DFT results

1T-vanadium ditelluride | PBE+D3(BJ) | unit-cell volume (Z = 1): 69.89 Å³ | volume per atom: 23.30 Å³
hexagonal Ga3Ce3Ge2O10S3 (P-62c, hexagonal) | optB86b-vdW | conventional cell volume (Z = 2): 654.4 Å³ | volume per atom: 15.58 Å³
cubic AlZnMg (F-43m, cubic) | PBEsol | conventional cell volume: 228.5 Å³ | number of formula units Z: 4 | volume per atom: 19.04 Å³
tetragonal SnZn3Te4 (I-42m, tetragonal) | PET-OMAD-S (machine-learned potential) | unit cell volume (Z = 2): 507.0 Å³